- wurtzite zinc oxide (space group P63mc): HSE06 unit cell volume (4 atoms) 47.77 Å³, volume per atom 11.94 Å³
- chromium copper arsenide (CrCu5As) (space group P4/mmm): PBEsol (remark: not the ground state) unit cell volume 93.73 Å³, number of atoms in the cell 7, volume per atom 13.39 Å³